- Cs5AuS2Se in P4/mmm: SevenNet-0 (machine-learned potential) conventional cell volume (Z = 1) 461.6 Å³
- Li3AlP2 in Ibam: r2SCAN conventional cell volume 396.0 Å³, number of atoms in the cell 24
- SnPtTe4 in P3m1: r2SCAN+D3(BJ) conventional cell volume 171.4 Å³, number of atoms in the cell 6, volume per atom 28.56 Å³
- Sc5Rh4Cu in P4/mmm: MACE-MPA-0 (machine-learned potential) conventional cell volume (Z = 1) 169.0 Å³, volume per atom 16.90 Å³
- MgSc2O4 in Cmc21: PBE conventional cell volume 302.1 Å³, number of atoms in the cell 28
- SrGa2As2 in R-3m: vdW-DF3-opt2 conventional cell volume (hexagonal axes, Z = 3) 368.5 Å³
- CsCl-type TiZn: SevenNet-0 (machine-learned potential) conventional cell volume 31.12 Å³, number of formula units Z 1, volume per atom 15.56 Å³
- Rb4SnO4 in P-421c: PBE conventional cell volume 427.7 Å³, number of atoms in the cell 18, volume per atom 23.76 Å³
- Ba4Ir4Ga2SiGe in I4mm: PET-OMat-S (machine-learned potential) conventional cell volume 663.5 Å³, number of formula units Z 2
- Tm7S9 in R-3: r2SCAN conventional cell volume (hexagonal axes) 1077 Å³, number of formula units Z 3
- HfGeO4 in P2/c: MACE-MPA-0 (machine-learned potential) conventional cell volume (12 atoms) 125.7 Å³
- ZrTi4Rh5 in P4/mmm: r2SCAN conventional cell volume 153.2 Å³, number of formula units Z 1
- MgCd2ZnS4 in Cm: r2SCAN conventional cell volume 371.0 Å³, number of formula units Z 2, volume per atom 23.19 Å³
- Cr2B in I4/mcm: PBEsol conventional cell volume (12 atoms) 109.6 Å³
- Sr2Cu in I4/mmm: r2SCAN conventional cell volume 210.4 Å³, number of atoms in the cell 6, volume per atom 35.06 Å³
- Cd2ZnS3 in Imm2: PET-OMAD-S+D3(BJ) (machine-learned potential) conventional cell volume (12 atoms) 265.1 Å³